Crystal & Symmetry & Theory & Plasma frequency [eV] & Rms Fermi velocity [×10⁵ m/s] & Resistivity times mean free path [×10⁻¹⁶ Ω m²] & Lowest plasma frequency [eV] & Highest plasma frequency [eV] & Resistivity times mean free path along best axis [×10⁻¹⁶ Ω m²] \\
\hline
orthorhombic Zr3NiIr2GaAl2 & Amm2 & r2SCAN & 3.58 & 4.49 & 18.9 & 1.67 & 5.70 & 7.89 \\
LaAuIn2 & I4/mmm & r2SCAN & 4.43 & 6.60 & 17.9 & 3.74 & 4.74 & 15.8 \\